Calculated properties

Q: What does r²SCAN+rVV10 give for BaLaAgTe₃ (#63)?
A: The incompressibility is 37 GPa.

Q: What does GGA-PBEsol give for CaLaPt (Cmcm)?
A: The volume per atom is 30.1 Å3/atom.

Task: estimate the r²SCAN+U result for BaSr₂Fe₂O₆ (#139).
Answer: avg. on-site spring constant k of Ba 123 N/m, avg. on-site spring constant k of Sr 108 N/m, avg. on-site spring constant k of Fe 281 N/m and avg. on-site spring constant k of O 144 N/m

Task: estimate the HSE06 with spin-orbit coupling where it matters, at 300 K result for stannite Cu₂HgGeS₄ (#121).
Answer: hole density-of-states effective mass (HSE06) 0.82 m_e

Q: What does r²SCAN+rVV10 give for C₅H₈Cl₈N₆O₄P₆ (#2)?
A: The shortest C–H distance is 1.09 Å, the shortest C–O distance is 1.44 Å, the shortest C–C distance is 1.53 Å, the shortest P–N distance is 1.58 Å, the shortest P–O distance is 1.58 Å and the shortest P–Cl distance is 1.99 Å.

Q: What does PET-OMat-S (machine-learned potential) give for TaWCo₄ (#164)?
A: The C44 is 79.05 GPa, the Poisson's ratio from the Hill-averaged bulk and shear moduli is 0.303, the longitudinal wave velocity of the polycrystalline aggregate is 5.150 km/s, the speed of sound (shear waves, polycrystal) is 2.739 km/s and the θD from elastic constants is 394.1 K.

Q: What does r²SCAN give for TiTa₂Fe₈Al (#156)?
A: The titanium site moment is -0.84 μB and the aluminum site moment is -0.10 μB.

Q: What does r²SCAN give for La₂Be₂O₅ (#15) (at a temperature of 300 K)?
A: The κL is 2.7 W/(m K), the lattice thermal conductivity without isotope scattering is 2.7 W/(m K), the phonon thermal conductivity for a grain size of 100 nm is 2.5 W/(m K), the lattice thermal diffusivity (D_lat) is 1.1 mm²/s, the ρc_v is 2.59 MJ/(m³ K) and the heat-capacity-weighted anharmonic phonon linewidth as a percentage of frequency is 3.5.
Measurements on it find a thermal conductivity of 0.047 W/(cm K) (monoclinic, single crystal).

Task: estimate the r²SCAN+rVV10 result for K₂MnZr₂Se₆ (#12).
Answer: E above hull 0.0 meV atom⁻¹, cohesive energy per atom 4.52 eV per atom and density ρ 4.34 g/cm^3

Q: What does r²SCAN+U give for ZnGa₂VO₆ (#15)?
A: The magnitude of the Ga quadrupole coupling constant is 19.3 MHz, the highest nuclear quadrupole resonance frequency of gallium is 10.4 MHz, the electric field gradient (EFG) Vzz at vanadium nuclei is 2.28 ×10²¹ V/m², the V-site field-gradient asymmetry parameter is 0.97, the magnitude of the V quadrupole coupling constant is 2.87 MHz and the highest nuclear quadrupole resonance frequency of vanadium is 0.553 MHz.

Q: What does TASK give for Zn₃BeS₄ (#160)?
A: The theoretical Eg,dir^TASK − Eg,fund^TASK is 0.00 eV.

Q: What does HSE give for VSn₂S₂Se₄ (#156)?
A: The magnetization M is 0.12 μB per atom.

Task: estimate the r²SCAN + spin-orbit coupling result for electrons in LiH₂PO₄ (#33).
Answer: Seebeck coefficient at 900 K and a carrier concentration of 1e+18 cm⁻³ -561 μV/K, Seebeck coefficient at 900 K and a carrier concentration of 1e+19 cm⁻³ -364 μV/K and Seebeck coefficient at 900 K and a carrier concentration of 1e+20 cm⁻³ -178 μV/K

Q: What does GGA-PBEsol give for Sc₂InGaO₆ (#146) (ordered, space group R3, 67% unlike pairs)?
A: The heat of formation is -2.63 eV per atom.

Task: estimate the r²SCAN result for Nb₂PdIn (#51).
Answer: C11 238 GPa, C12 143 GPa, C13 91.4 GPa, C22 210 GPa, C23 115 GPa and C33 235 GPa

Task: estimate the HSE result for La₄Ir₆O₁₉ (#197).
Answer: theoretical VBM–CBM gap 0.74 eV

Q: What does r²SCAN+rVV10 give for SrCaSn₂Te₄ (#10)?
A: The energy offset between the first and second valence bands is 0.74 eV.

Q: What does r²SCAN shifted to the HSE06 gap give for Li₂BaAsH (#63)?
A: The RI (long-wavelength limit) is 2.62, the high-frequency dielectric constant is 6.87, the refractive index at 589 nm is 3.02, the Δn(λ → ∞) is 0.218, the birefringence (λ = 589 nm) is 0.300 and the absorption threshold for vertical transitions at α = 1 μm⁻¹ is 2.10 eV.

Q: What does r²SCAN give for Ca3Au2Zn4 (C2/m)?
A: The C46 is 3.7 GPa.

Q: What does r²SCAN give for La₃BiO₃ (#12)?
A: The mh* (harmonic average over directions) is 0.311 m_e.

Q: What does r²SCAN+rVV10 shifted to the HSE06 gap give for C₂₁H₃₀AgF₆Sb (#146)?
A: The ordinary-ray index of refraction at a wavelength of 589 nm is 1.72 and the refractive index along the c axis at 589 nm is 1.63.

Q: What does r²SCAN give for Cm₄Zr₃TiO₁₄ (#166)?
A: The number of electrons in occupied 6d states per curium atom is 1.1, the mean energy of filled Cm 6d states referenced to the top of the valence band is -3.58 eV, the number of electrons in occupied 5f states per curium atom is 7.1, the mean energy of filled Cm 5f states referenced to the top of the valence band is -1.25 eV, the number of electrons in occupied 4d states per Zr atom is 1.7 and the occupied Zr 4d band centre relative to the VBM is -3.96 eV.

Task: estimate the r²SCAN+D3(BJ) result for TiSn2S3Se3 (P3m1).
Answer: minimum optical phonon frequency ω_min at the Γ point (imaginary modes negative) 20.14 cm-1

Task: estimate the r²SCAN result for Ga₄As₃N (#215) (at a temperature of 300 K).
Answer: phonon frequency below which 50% of the heat is carried 56 cm-1 and phonon frequency below which 90% of the heat is carried 113 cm-1